DFT results

Crystal	Theory	Remark	Result
TlBr(110) on top of Gd2O3(110)	r2SCAN+rVV10	-	work per unit area to separate the interface into two free surfaces 1.01 J m⁻²; closest atomic contact across the interface 2.59 angstrom; interfacial dipole shift 1.46 eV
ferroelectric orthorhombic ZrO2(110) on top of rhombohedral Al2O3(01-12)	r2SCAN+rVV10	-	work per unit area to separate the interface into two free surfaces 2.00 J m⁻²; closest atomic contact across the interface 1.81 angstrom; interfacial dipole shift -0.272 eV
Ni3Se2(10-11) on top of AlB2-type YSi2(10-11)	r2SCAN+rVV10	-	work per unit area to separate the interface into two free surfaces 1.52 J m⁻²; closest atomic contact across the interface 2.19 angstrom; contact potential difference (CPD) 0.493 eV
Os(0001) bonded to In2O3(110) (bixbyite type)	r2SCAN+rVV10	this method failed a lab check: a work of adhesion's change between two substrates	reversible work per unit area to separate the interface into two free surfaces 1.91 J m⁻²; min(W_sep, 2γ_metal) 1.91 J m⁻²; contact angle 118 degrees
Ru(0001) bonded to anti-rutile-structured Ti2N(111)	r2SCAN+rVV10	this method failed its lab check	reversible work per unit area to separate the interface into two free surfaces 3.96 J m⁻²; min(W_sep, 2γ_metal) 3.96 J m⁻²; contact angle 77 degrees
BiOCl(001) on top of Sb2Te3(0001)	r2SCAN+rVV10	-	work per unit area to separate the interface into two free surfaces 0.25 J m⁻²; closest atomic contact across the interface 3.67 angstrom
CaMg2N2(10-11) on top of BaMgF4(010)	r2SCAN+rVV10	-	work per unit area to separate the interface into two free surfaces 0.593 J m⁻²; closest atomic contact across the interface 2.05 angstrom; interfacial dipole shift -0.0905 eV
Ta2C(0001) on top of ScGe(111)	r2SCAN+rVV10	-	work per unit area to separate the interface into two free surfaces 3.75 J m⁻²; closest atomic contact across the interface 2.59 angstrom; contact potential difference (CPD) 0.882 eV
Fe(110) on top of Hf(0001), fit 2	r2SCAN+rVV10	-	work per unit area to separate the interface into two free surfaces 4.60 J m⁻²; closest atomic contact across the interface 2.52 angstrom; contact potential difference (CPD) 0.329 eV
NbPd3(001) on top of Hg2GeSe4(001)	r2SCAN+rVV10	this method failed a lab check: work of separation	work per unit area to separate the interface into two free surfaces 2.87 J m⁻²
Pt3Sn(111) bonded to B-terminated rhenium diboride-structured ReB2(0001)	r2SCAN+rVV10	-	reversible work per unit area to separate the interface into two free surfaces 2.26 J m⁻²; min(W_sep, 2γ_metal) 2.26 J m⁻²; contact angle 71 degrees; interface distance d_int 1.49 angstrom
Mg3Sb2(01-11) on top of Cu2CdGeTe4(001), fit 2	r2SCAN+rVV10	-	work per unit area to separate the interface into two free surfaces 0.549 J m⁻²; closest atomic contact across the interface 2.53 angstrom; interfacial dipole shift -0.00638 eV
FeRh(110) on top of MgBe2N2(10-11)	r2SCAN+rVV10	this method failed a lab check: work of separation	work per unit area to separate the interface into two free surfaces 1.39 J m⁻²
Fm-3m CsH(100) on Fd-3m Ge(100)	r2SCAN+rVV10	-	work per unit area to separate the interface into two free surfaces 0.62 J m⁻²; closest atomic contact across the interface 1.58 angstrom; interfacial dipole shift -1.58 eV
ErAs(100) on top of Pt(100)	r2SCAN+rVV10	-	work per unit area to separate the interface into two free surfaces 3.23 J m⁻²; closest atomic contact across the interface 2.72 angstrom; contact potential difference (CPD) -1.72 eV
I4/m Nb21S8(110) on Pm-3m SrMg(100)	r2SCAN+rVV10	-	work per unit area to separate the interface into two free surfaces 2.32 J m⁻²; closest atomic contact across the interface 2.66 angstrom